K3In(AsO4)2 (space group C2/m) by DFT (r2SCAN) -> distance to the next valence band 0.18 eV
Ti6ZnSn (space group Pm-3) by DFT (r2SCAN) -> volume 17.1 Å³/atom
BaZn3Sn4O12 (space group Im-3), Ba vacancy by r2SCAN with HSE06 band edges (remark: further charges may be stable) -> transition level above valence band (-1/-2) 0.97 eV, transition level below conduction band (-1/-2) 1.99 eV
(C6H6O2)(C10H2N4) (space group P-1) by r2SCAN+rVV10 -> bulk over shear modulus 3.27, longitudinal sound speed 3.61 km/s, transverse sound speed 1.68 km/s, mean sound speed 1.89 km/s, Debye temperature 256 K, minimum lattice thermal conductivity 0.80 W/(m K)
Ti8FeZn3 (space group P4/mmm) by DFT (r2SCAN) (remark: metallic, and in good metals electrons carry most of the heat) -> bulk over shear modulus 2.08, longitudinal sound speed 6.16 km/s, transverse sound speed 3.34 km/s, mean sound speed 3.72 km/s, Debye temperature 444 K, minimum lattice thermal conductivity 1.1 W/(m K)
LaRh2PdB (space group P4/mmm) by DFT (r2SCAN) -> energy of formation -0.75 eV/atom
Rb3AgO (space group P63/mmc) by hybrid DFT (HSE06) -> calculated band gap 1.87 eV
BiSbAs (space group C2/m) by r2SCAN+rVV10 -> reflectance (450 nm) 69 %, reflectance (550 nm) 62 %, reflectance (633 nm) 62 %, reflectance (650 nm) 62 %
YAG garnet, N incorporated on the O sublattice by r2SCAN with HSE06 band edges -> transition level above valence band (0/-1) 2.85 eV, transition level below conduction band (0/-1) 3.40 eV
V5W5Cr2 (space group C2/m) by DFT (r2SCAN) -> unscreened plasma energy of free electrons 5.42 eV, least unscreened plasma energy over polarisations 4.94 eV, lowest plasmon 11.02 eV, sunlight absorbed by an opaque piece 36 %, daylight through a 10 nm film 16 %, width of hyperbolic range 0.00 eV
Sr16BiCo7Nb8O48 (space group P-1) by r2SCAN+U (remark: with spin-orbit coupling) -> energy above competing phases 21 meV/atom
YIr3B2 (space group P6/mmm) by DFT (r2SCAN) -> phonon energy below which half of the resistivity at 77 K lies 6.6 meV
wurtzite aluminum nitride, Ni in an interstitial position by r2SCAN with HSE06 band edges -> zero phonon line (electron capture at charge +1) 2.88 eV, relaxation energy (electron capture at charge +1) 0.82 eV, mean phonon energy (electron capture at charge +1) 74 meV, lower bound on the Huang Rhys factor (electron capture at charge +1) 11.1, classical barrier to nonradiative capture (electron capture at charge +1) 1.29 eV, emission peak if radiative (electron capture at charge +1) 2.06 eV
Sr2Cu4GeAs3 (space group P-4m2) by DFT (r2SCAN) -> reflectance (450 nm) 36 %, reflectance (550 nm) 32 %, reflectance (633 nm) 41 %, reflectance (650 nm) 43 %
BaSr2Pt (space group Cmcm) by r2SCAN+rVV10 -> nearest neighbours (Ba–Pt) 3.12 Å, nearest neighbours (Sr–Pt) 3.19 Å
Sr6SeS5 (space group C2/m), Nd incorporated on the Sr sublattice, site 4i at 0.25 0 0.75, in the growth that favours it most by r2SCAN+rVV10 with HSE06 band edges (remark: further charges may be stable) -> formation energy with Fermi level at valence band top (charge +1) -2.59 eV
La2AgSn2 (space group P4/mbm) by DFT (r2SCAN) -> reflectance (450 nm) 45 %, reflectance (550 nm) 47 %, reflectance (633 nm) 48 %, reflectance (650 nm) 47 %
Li2ZnGeS4 (space group Pc), holes by HSE06+SOC -> Seebeck coefficient at 300 K (doping 1e+18 per cm³) 534 μV/K, Seebeck coefficient at 300 K (doping 1e+19 per cm³) 340 μV/K, Seebeck coefficient at 300 K (doping 1e+20 per cm³) 176 μV/K, Seebeck coefficient at 300 K (doping 1e+21 per cm³) 76 μV/K
SrRu4P12 (space group Im-3) by DFT (r2SCAN) -> colour CIELAB (L*) 68, colour CIELAB (a*) -1, colour CIELAB (b*) -7, colour CIELAB (C*) 7
Na2Sb2TeSe3 (space group P1) by B3LYP -> calculated band gap 1.84 eV
Ca2Zn3Ge (space group Pmc21) by r2SCAN+rVV10 -> net moment 0.00 μB/atom
C22H24S2 (space group P-1) by HSE06+D3 -> calculated band gap 3.54 eV
Cs2AgSbCl6 double perovskite (space group Fm-3m) by PBE0 -> calculated band gap 2.93 eV
Cd2PtAg (space group Pmmm) by LDA (VWN) -> density of states within about 0.2 eV of the Fermi level 0.326 states/eV per atom, mean Fermi velocity 9.635 10⁵ m/s